r²SCAN+rVV10 predicts that CaLa5Te6 in C2/m has a cell volume (24 atoms) of 801.6 Å³ and a volume per atom of 33.40 Å³.
PBEsol predicts that V10CuAg in C2/m has a cell volume of 315.3 Å³ and a number of formula units Z of 2.
r²SCAN+U predicts that CaNiP2O7 in P-1 has a cell volume (Z = 2) of 248.4 Å³.
r²SCAN+rVV10 predicts that Fr3K(TeO3)2 in P-3m1 has a cell volume of 300.8 Å³ and a number of formula units Z of 1.
r2SCAN predicts that Ta4CN in C2/m has a cell volume of 162.8 Å³, a number of formula units Z of 2 and a volume per atom of 13.57 Å³.
r2SCAN gives UMn2Si2 in I4/mmm a cell volume of 166.2 Å³, a number of formula units Z of 2 and a volume per atom of 16.62 Å³.
rev-vdW-DF2 predicts that ZrWO5 in Pm has a cell volume (7 atoms) of 95.02 Å³.
r²SCAN+rVV10 gives Rb3PbSb3 in Cm a cell volume (Z = 2) of 574.8 Å³.
r2SCAN gives NaCaGa4As4 in P-3m1 a cell volume (10 atoms) of 229.0 Å³ and a volume per atom of 22.90 Å³.
r2SCAN predicts that Y4Co3Zn in Pmm2 has a cell volume (8 atoms) of 173.2 Å³.
PBEsol predicts that HfFeHg4 in F-43m has a cell volume of 483.2 Å³ and a number of atoms in the cell of 24.
r²SCAN+rVV10 gives ordered SnI1.5Br0.5 in P21/m a cell volume of 452.6 Å³ and a number of atoms in the cell of 12.
rev-vdW-DF2 gives PbO2 in P-3m1 a cell volume (Z = 1) of 44.85 Å³ and a volume per atom of 14.95 Å³.
PBEsol gives Sr2Se7O16 in P1 a cell volume of 421.5 Å³ and a number of atoms in the cell of 25.
HISS+SOC gives Hg3NI3 in Pm a cell volume of 216.6 Å³ and a number of atoms in the cell of 7.
r2SCAN predicts that HfZr3C2 in P-3m1 has a cell volume of 205.8 Å³ and a number of formula units Z of 2.
PET-OMAD-S (machine-learned potential) predicts that Sc6GaZn in Amm2 has a cell volume of 325.1 Å³ and a number of formula units Z of 2.
PBEsol gives AgCdPS4 in I-4 a cell volume of 328.1 Å³, a number of formula units Z of 2 and a volume per atom of 23.44 Å³.
PBEsol predicts that AgCu6Ge in P-6m2 has a cell volume of 99.79 Å³, a number of atoms in the cell of 8 and a volume per atom of 12.47 Å³.
r²SCAN+rVV10 gives Mo3VSe4Te4 in Pm a cell volume (Z = 1) of 279.5 Å³.
B1WC predicts that MgSnN2 in R-3m has a cell volume (hexagonal axes, 12 atoms) of 132.2 Å³.
PBE gives Hf2GeSiO8 in Pmmm a cell volume of 129.7 Å³ and a number of formula units Z of 1.
HSE06 gives CsClF4 in Cmmm a cell volume (12 atoms) of 251.2 Å³.
PBEsol predicts that KCs4CuO2Se in P4/mmm has a cell volume of 301.0 Å³, a number of atoms in the cell of 9 and a volume per atom of 33.45 Å³.